DFT results

Cu4SnPb7 [P-43m] by r2SCAN+SOC => volume of the unit cell 297.1 Å³, number of atoms in the cell 12
GaP by PET-MAD-S 1.6 (machine-learned potential) => unit cell volume 161.8 Å³, number of formula units Z 4
MgHfAuZn [No. 216] by DFT (PBEsol) => cell volume (16 atoms) 278.6 Å³
SnMo3Se2Te6 [No. 44] by rVV10 => volume of the conventional unit cell 635.8 Å³, number of formula units Z 2, volume per atom 26.49 Å³
MgIrAs2Se6 [P21] by r2SCAN+rVV10 => unit cell volume (Z = 4) 916.4 Å³, volume per atom 22.91 Å³
Ga2InB2P5 [Cm] by SOGGA11 => cell volume V 343.6 Å³, number of atoms in the cell 20
HoMgCu [No. 189] by DFT (r2SCAN) => unit cell volume 187.3 Å³, number of atoms in the cell 9, volume per atom 20.81 Å³
B4P2AsSb [No. 160] by DFT (PBEsol) => cell volume (hexagonal axes) 325.1 Å³, number of formula units Z 3, volume per atom 13.55 Å³
AgAl3 [No. 187] by PET-MAD-S 1.6 (machine-learned potential) => cell volume V (4 atoms) 65.05 Å³
HfRhAu2 [Pmmn] by DFT (r2SCAN) => volume of the unit cell (8 atoms) 134.8 Å³
TiCuAg [P63/mmc] by PET-OMAD-S (machine-learned potential) => cell volume V 87.44 Å³, number of formula units Z 2, volume per atom 14.57 Å³
K3Nb2AsSe11 [No. 9] by hybrid DFT (HSE06) => volume of the unit cell 2013 Å³, number of atoms in the cell 68
HfMoN2 [Pnnm] by DFT (PBEsol) => unit-cell volume 85.85 Å³, number of atoms in the cell 8, volume per atom 10.73 Å³
Tl2TaNb2S6 [R32] by r2SCAN+rVV10 => unit cell volume (hexagonal axes, Z = 3) 710.2 Å³
WMo2 [No. 69] by rev-vdW-DF2 => cell volume (Z = 4) 189.8 Å³
CaMgSn [No. 129] by DFT (PBEsol) => unit cell volume (6 atoms) 160.9 Å³, volume per atom 26.81 Å³
TiNbN2 [No. 141] by DFT (PBE) => conventional cell volume (16 atoms) 163.5 Å³
Ta2NbN3 [Pmm2] by DFT (PBEsol) => unit cell volume 134.7 Å³, number of formula units Z 2, volume per atom 11.23 Å³
Cs2PbF2Cl2 [No. 139] by hybrid DFT (HSE06) => unit cell volume (14 atoms) 429.1 Å³, volume per atom 30.65 Å³
Al2RuPd [No. 225] by DFT (r2SCAN) => volume of the conventional unit cell (16 atoms) 216.5 Å³
ZnGe4O9 [No. 5] by DFT (r2SCAN) => unit cell volume 321.5 Å³, number of formula units Z 2
CuAu-ordered AlGaN2 [P-4m2] by MACE-MPA-0 (machine-learned potential) => unit cell volume (4 atoms) 44.62 Å³
Na2MnCl4 [Pbam] by DFT (PBE) => unit cell volume 327.3 Å³, number of atoms in the cell 14, volume per atom 23.38 Å³
Sc3Ni4Ge4 [No. 71] by DFT (r2SCAN) => unit-cell volume (Z = 2) 328.7 Å³, volume per atom 14.94 Å³